DFT results

* Mo1 Nb1 W1 in Imma: PET-MAD-S 1.6 (machine-learned potential) unit-cell volume 204.7 Å³, number of atoms in the cell 12
* Zr2Hf2PtSe10 in P3m1: rev-vdW-DF2 unit cell volume (Z = 1) 363.7 Å³